Simulation summary

According to DFT-r2SCAN, rhombohedral Al3CrHf2 (space group R-3m, No. 166) has a net magnetic moment of 0.00 μB per atom.
At the DFT-r2SCAN level, trigonal AlO6OsSr (space group P312, No. 149) shows a net magnetic moment of 0.00 μB per atom.
According to DFT-r2SCAN, tetragonal BeHgN4Si2 (space group I-4, No. 82) has a net magnetic moment of 0.00 μB per atom.
At the DFT-PBEsol level, rhombohedral AlPSi2 (space group R3m, No. 160) shows a net magnetic moment of 0.00 μB per atom.